- La1 Mg9 Zn2 (space group I41/amd, #141): r2SCAN unscreened free-carrier plasma energy ħω_p 3.02 eV, minimum Drude plasma frequency over polarization directions 2.88 eV, lowest plasmon energy 10.95 eV, localized surface plasmon resonance quality factor −ε1/ε2 at 633 nm 0.91, solar absorptance αs (opaque) 26 %, T_vis of a 10 nm film 20 %
- O6 Sb1 Sr2 Zn1 (space group R-3, #148): r2SCAN unscreened free-carrier plasma energy ħω_p 1.99 eV, minimum Drude plasma frequency over polarization directions 1.92 eV, lowest plasmon energy 1.57 eV, width of the transparent region above the plasmon frequency 0.00 eV, solar absorptance αs (opaque) 76 %, T_vis of a 10 nm film 95 %
- CsCl-type CoSi (space group Pm-3m, #221): r2SCAN unscreened free-carrier plasma energy ħω_p 4.90 eV, lowest plasmon energy 23.62 eV, solar absorptance αs (opaque) 48 %, T_vis of a 10 nm film 27 %, mean ε2 over 800–2500 nm (interband only, no Drude term) 17
- LaNi2SnSb (space group P4/nmm): r2SCAN unscreened free-carrier plasma energy ħω_p 4.38 eV, minimum Drude plasma frequency over polarization directions 3.93 eV, lowest plasmon energy 14.61 eV, solar absorptance αs (opaque) 48 %, T_vis of a 10 nm film 34 %, width of the hyperbolic region 0.00 eV
- Cu1 Rh1 Ti1 (space group Pnma, #62): r2SCAN unscreened free-carrier plasma energy ħω_p 3.15 eV, minimum Drude plasma frequency over polarization directions 2.90 eV, lowest plasmon energy 13.07 eV, solar absorptance αs (opaque) 43 %, T_vis of a 10 nm film 18 %, width of the hyperbolic region 0.00 eV
- Ge7 Ti4 Zn1 (space group I-4m2, #119): r2SCAN unscreened free-carrier plasma energy ħω_p 2.68 eV, minimum Drude plasma frequency over polarization directions 1.52 eV, lowest plasmon energy 17.95 eV, solar absorptance αs (opaque) 44 %, T_vis of a 10 nm film 16 %, width of the hyperbolic region 0.00 eV
- Au3 Ge1 Sb2 (space group I4/mmm, #139): r2SCAN unscreened free-carrier plasma energy ħω_p 8.14 eV, minimum Drude plasma frequency over polarization directions 5.44 eV, lowest plasmon energy 9.93 eV, localized surface plasmon resonance quality factor −ε1/ε2 at 633 nm 1.4, solar absorptance αs (opaque) 16 %, T_vis of a 10 nm film 16 %
- Au1 Sc2 Sn1 (space group I4/mmm, #139): r2SCAN unscreened free-carrier plasma energy ħω_p 4.43 eV, minimum Drude plasma frequency over polarization directions 3.72 eV, lowest plasmon energy 13.53 eV, solar absorptance αs (opaque) 48 %, T_vis of a 10 nm film 37 %, width of the hyperbolic region 0.00 eV
- ScPtZn3 (space group P21/m): r2SCAN unscreened free-carrier plasma energy ħω_p 3.21 eV, minimum Drude plasma frequency over polarization directions 2.58 eV, lowest plasmon energy 12.98 eV, localized surface plasmon resonance quality factor −ε1/ε2 at 633 nm 0.32, solar absorptance αs (opaque) 40 %, T_vis of a 10 nm film 22 %
- Nb1 Rh3 Ta2 (space group P4/mmm, #123): r2SCAN unscreened free-carrier plasma energy ħω_p 7.18 eV, minimum Drude plasma frequency over polarization directions 6.91 eV, lowest plasmon energy 10.14 eV, solar absorptance αs (opaque) 35 %, T_vis of a 10 nm film 13 %, width of the hyperbolic region 0.00 eV
- Bi2 In5 Te1 (space group Cm, #8): r2SCAN+rVV10 unscreened free-carrier plasma energy ħω_p 5.50 eV, minimum Drude plasma frequency over polarization directions 5.00 eV, lowest plasmon energy 12.93 eV, localized surface plasmon resonance quality factor −ε1/ε2 at 633 nm 0.52, solar absorptance αs (opaque) 27 %, T_vis of a 10 nm film 13 %
- ordered Ta1.5Nb0.5Co (space group Fmm2, #42): r2SCAN unscreened free-carrier plasma energy ħω_p 3.57 eV, minimum Drude plasma frequency over polarization directions 3.47 eV, lowest plasmon energy 20.62 eV, localized surface plasmon resonance quality factor −ε1/ε2 at 633 nm 0.06, solar absorptance αs (opaque) 37 %, T_vis of a 10 nm film 16 %
- In5 La1 Pd2 (space group Immm, #71): r2SCAN unscreened free-carrier plasma energy ħω_p 4.61 eV, minimum Drude plasma frequency over polarization directions 3.97 eV, lowest plasmon energy 11.87 eV, localized surface plasmon resonance quality factor −ε1/ε2 at 633 nm 0.26, solar absorptance αs (opaque) 36 %, T_vis of a 10 nm film 19 %
- Au9 Bi2 Ca1 (space group R-3m, #166): r2SCAN unscreened free-carrier plasma energy ħω_p 3.97 eV, lowest plasmon energy 10.82 eV, localized surface plasmon resonance quality factor −ε1/ε2 at 633 nm 0.13, solar absorptance αs (opaque) 39 %, T_vis of a 10 nm film 23 %, width of the hyperbolic region 0.00 eV
- Hf2ZnIn (space group P4/mmm): r2SCAN unscreened free-carrier plasma energy ħω_p 4.55 eV, minimum Drude plasma frequency over polarization directions 3.38 eV, lowest plasmon energy 14.10 eV, solar absorptance αs (opaque) 44 %, T_vis of a 10 nm film 31 %, width of the hyperbolic region 0.00 eV
- Ni2 Ru1 Y4 (space group C2/m, #12): r2SCAN unscreened free-carrier plasma energy ħω_p 3.29 eV, minimum Drude plasma frequency over polarization directions 2.67 eV, lowest plasmon energy 13.17 eV, solar absorptance αs (opaque) 44 %, T_vis of a 10 nm film 25 %, width of the hyperbolic region 0.00 eV
- Hf1 Nb2 Ta1 (space group Fm-3m, #225): r2SCAN unscreened free-carrier plasma energy ħω_p 7.71 eV, lowest plasmon energy 13.20 eV, localized surface plasmon resonance quality factor −ε1/ε2 at 633 nm 1.1, solar absorptance αs (opaque) 30 %, T_vis of a 10 nm film 47 %, mean ε2 over 800–2500 nm (interband only, no Drude term) 22
- Cu4 Hf1 Si2 (space group P42/mnm, #136): r2SCAN unscreened free-carrier plasma energy ħω_p 4.22 eV, minimum Drude plasma frequency over polarization directions 4.14 eV, lowest plasmon energy 17.64 eV, solar absorptance αs (opaque) 43 %, T_vis of a 10 nm film 30 %, width of the hyperbolic region 0.00 eV
- Pd6CuSn (space group P4/mmm): r2SCAN unscreened free-carrier plasma energy ħω_p 4.97 eV, minimum Drude plasma frequency over polarization directions 4.80 eV, localized surface plasmon resonance quality factor −ε1/ε2 at 633 nm 0.35, solar absorptance αs (opaque) 34 %, T_vis of a 10 nm film 24 %, width of the hyperbolic region 0.00 eV
- Ir1 La4 Ru1 (space group C2/c, #15): r2SCAN unscreened free-carrier plasma energy ħω_p 3.01 eV, minimum Drude plasma frequency over polarization directions 1.89 eV, lowest plasmon energy 11.23 eV, solar absorptance αs (opaque) 45 %, T_vis of a 10 nm film 30 %, width of the hyperbolic region 0.00 eV
- Fe1 Mo1 Pt1 Rh1 (space group I-4m2, #119): r2SCAN unscreened free-carrier plasma energy ħω_p 4.78 eV, minimum Drude plasma frequency over polarization directions 4.72 eV, solar absorptance αs (opaque) 38 %, T_vis of a 10 nm film 11 %, width of the hyperbolic region 0.00 eV, mean ε2 over 800–2500 nm (interband only, no Drude term) 38
- As2 Ba1 Na1 (space group Pnma, #62): r2SCAN+rVV10 unscreened free-carrier plasma energy ħω_p 3.81 eV, minimum Drude plasma frequency over polarization directions 0.72 eV, lowest plasmon energy 1.94 eV, width of the transparent region above the plasmon frequency 0.00 eV, solar absorptance αs (opaque) 63 %, T_vis of a 10 nm film 61 %
- Ca2Sc4Bi3O2 (space group I4/mmm): r2SCAN unscreened free-carrier plasma energy ħω_p 1.94 eV, minimum Drude plasma frequency over polarization directions 0.56 eV, lowest plasmon energy 14.27 eV, solar absorptance αs (opaque) 65 %, T_vis of a 10 nm film 53 %, width of the hyperbolic region 0.00 eV
- ordered CaIr2Ge1.5Si0.5 (space group P-4m2, #115): r2SCAN unscreened free-carrier plasma energy ħω_p 4.12 eV, minimum Drude plasma frequency over polarization directions 2.22 eV, lowest plasmon energy 18.60 eV, localized surface plasmon resonance quality factor −ε1/ε2 at 633 nm 0.26, solar absorptance αs (opaque) 41 %, T_vis of a 10 nm film 31 %
- LaIrAs (space group P63/mmc): r2SCAN unscreened free-carrier plasma energy ħω_p 4.39 eV, minimum Drude plasma frequency over polarization directions 2.97 eV, lowest plasmon energy 13.98 eV, solar absorptance αs (opaque) 48 %, T_vis of a 10 nm film 39 %, width of the hyperbolic region 0.00 eV
- In1 Rh1 Sc1 (space group P-62m, #189): r2SCAN unscreened free-carrier plasma energy ħω_p 3.33 eV, minimum Drude plasma frequency over polarization directions 3.23 eV, lowest plasmon energy 12.44 eV, solar absorptance αs (opaque) 46 %, T_vis of a 10 nm film 26 %, width of the hyperbolic region 0.00 eV
- Ag2 Na1 (space group Fd-3m, #227): r2SCAN unscreened free-carrier plasma energy ħω_p 6.10 eV, lowest plasmon energy 7.05 eV, localized surface plasmon resonance quality factor −ε1/ε2 at 633 nm 2.2, solar absorptance αs (opaque) 20 %, T_vis of a 10 nm film 48 %, mean ε2 over 800–2500 nm (interband only, no Drude term) 29
- Bi1 Ir1 Mg3 (space group Pmma, #51): r2SCAN unscreened free-carrier plasma energy ħω_p 5.18 eV, minimum Drude plasma frequency over polarization directions 4.01 eV, lowest plasmon energy 13.53 eV, solar absorptance αs (opaque) 41 %, T_vis of a 10 nm film 28 %, width of the hyperbolic region 0.00 eV
- SrCo2Ga2B (space group P4/mmm): r2SCAN unscreened free-carrier plasma energy ħω_p 3.08 eV, minimum Drude plasma frequency over polarization directions 1.54 eV, lowest plasmon energy 14.41 eV, solar absorptance αs (opaque) 52 %, T_vis of a 10 nm film 36 %, width of the hyperbolic region 0.00 eV
- Hf1 Mn1 Rh1 Ti1 (space group P4mm, #99): r2SCAN unscreened free-carrier plasma energy ħω_p 2.72 eV, minimum Drude plasma frequency over polarization directions 2.27 eV, lowest plasmon energy 10.36 eV, solar absorptance αs (opaque) 43 %, T_vis of a 10 nm film 17 %, width of the hyperbolic region 0.00 eV
- ordered BaMg0.8Zn0.2 (space group P4/mmm, #123): r2SCAN unscreened free-carrier plasma energy ħω_p 3.74 eV, minimum Drude plasma frequency over polarization directions 3.46 eV, lowest plasmon energy 7.78 eV, localized surface plasmon resonance quality factor −ε1/ε2 at 633 nm 0.14, solar absorptance αs (opaque) 41 %, T_vis of a 10 nm film 35 %
- NbPd6Sb (space group P4/mmm): r2SCAN unscreened free-carrier plasma energy ħω_p 3.52 eV, minimum Drude plasma frequency over polarization directions 3.25 eV, solar absorptance αs (opaque) 39 %, T_vis of a 10 nm film 16 %, width of the hyperbolic region 0.00 eV, mean ε2 over 800–2500 nm (interband only, no Drude term) 44